Formula & Symmetry & Method & g(EF) [per eV per atom] \\
\hline
monoclinic Ag2ZnGa3 & C2/m, No. 12 & r2SCAN meta-GGA & 0.29 \\
Ba8IrPdPt2 & Cmmm & r2SCAN meta-GGA & 0.41 \\
La2YCu6 & P6/mmm & r2SCAN meta-GGA & 0.62 \\
HfTiNi2Cu2Ga2 & P-4m2 & r2SCAN meta-GGA & 0.39 \\
Y3Au2Ga7 & Cmmm & r2SCAN meta-GGA & 0.39 \\
cubic Y4Pd12Si & Im-3m, No. 229 & r2SCAN meta-GGA & 0.17 \\
tetragonal ScTiRu2 & P4/mmm, No. 123 & r2SCAN meta-GGA & 0.43 \\
monoclinic Pd6Ag3Ge & P21/m, No. 11 & r2SCAN meta-GGA & 0.38 \\
Y4SiTe2Se & P2/m & r2SCAN+rVV10 & 0.36 \\
Y2ScCu & Pnma & r2SCAN meta-GGA & 0.44 \\
monoclinic La8PdCu2 & C2/m, No. 12 & r2SCAN meta-GGA & 0.88 \\
tetragonal Zr2TiN3 & I4/mmm, No. 139 & r2SCAN meta-GGA & 0.38 \\
tetragonal V2Ni6Cu & P42/mnm, No. 136 & r2SCAN meta-GGA & 0.88 \\
rhombohedral La8As3Te4Se & R-3m, No. 166 & r2SCAN+rVV10 & 0.41 \\
orthorhombic MgAu4In & Cmmm, No. 65 & r2SCAN meta-GGA & 0.29 \\
Y2Sc2BiSb & I4mm & r2SCAN+rVV10 & 0.79 \\
tetragonal LiSr2Pd4As3 & P-4m2, No. 115 & r2SCAN meta-GGA & 0.44 \\
tetragonal BaAu2Zn9 & I41/amd, No. 141 & r2SCAN meta-GGA & 0.32 \\
hexagonal Sc3CrAl3Si2 & P-62m, No. 189 & r2SCAN meta-GGA & 0.30 \\
trigonal NiZnSb2 & P-3m1, No. 164 & r2SCAN meta-GGA & 0.38 \\
Pd2Cu3Au & P4/mmm & r2SCAN meta-GGA & 0.25 \\
cubic Cu2Sn & Fd-3m, No. 227 & r2SCAN meta-GGA & 0.32 \\
Fe3Pd4Cu2 & C2/m & r2SCAN meta-GGA & 0.53 \\
orthorhombic Ca3Zn4Sn4 & Immm, No. 71 & r2SCAN meta-GGA & 0.16 \\